Computed values

Compound; Symmetry; Functional; Remark; Result
Ga3AsSe3; Cm, No. 8; r2SCAN+rVV10 and r2SCAN; signs depend on the cell's orientation; "e11 coefficient 0.09 C/m²; e12 coefficient 0.13 C/m²; e13 coefficient 0.01 C/m²; e15 coefficient 0.09 C/m²; e24 coefficient 0.17 C/m²; e26 coefficient 0.13 C/m²"
Lu4Sr3O9; R3, No. 146; r2SCAN; signs depend on the cell's orientation; "e11 coefficient -0.20 C/m²; e14 coefficient 0.03 C/m²; e15 coefficient 0.03 C/m²; e22 coefficient 0.03 C/m²; e31 coefficient -0.02 C/m²; e33 coefficient -0.78 C/m²"
AgGaTeS; Cc; r2SCAN+rVV10 and r2SCAN; signs depend on the cell's orientation; "e11 coefficient -0.07 C/m²; e12 coefficient 0.06 C/m²; e13 coefficient 0.05 C/m²; e15 coefficient -0.20 C/m²; e24 coefficient 0.22 C/m²; e26 coefficient 0.08 C/m²"
Cu2CaSr3O6; Cm, No. 8; r2SCAN and HSE06; signs depend on the cell's orientation; "e31 coefficient -0.04 C/m²; e32 coefficient -0.04 C/m²; e33 coefficient -0.01 C/m²; e35 coefficient -0.02 C/m²"